Computed values

1. BaRh2Sb2 (space group No. 139): r2SCAN density ρ 7.785 g/cc, average nearest-neighbor distance ⟨d_NN⟩ 2.797 Å, a-axis lattice constant 4.300 Å, unit-cell parameter c 13.53 Å, Sb-site bond length averaged over the 4 nearest neighbours 2.596 Å